DFT results

Formula & Space group & Case & Functional & Remark & Result \\
\hline
orthorhombic Ag$_{2}$GeTeS$_{2}$ & Imm2, #44 & holmium on the silver site & r2SCAN+rVV10 with HSE06 band edges & further charges may be stable & 0–0 transition energy for hole capture starting from charge state 0 0.70 eV; relaxation energy for hole capture in charge state 0 0.54 eV; mean energy of the phonons coupled to hole capture by a centre of charge 0 11 meV; classical hole capture barrier from the configuration coordinate diagram (initial charge 0) 0.01 eV \\
Sb$_{3}$Se$_{2}$ & R$\bar{3}$m, no. 166 & - & r2SCAN+rVV10 & - & minimum Sb–Sb interatomic distance 2.86 Å; nearest-neighbour bond length d(Sb–Se) 2.87 Å \\